First-principles data

Ti$_3$AlMg$_2$S$_8$ (R-3m, #166) | DFT (r2SCAN) | magnetisation: 0.13 T | spin polarisation at Fermi level: 100 %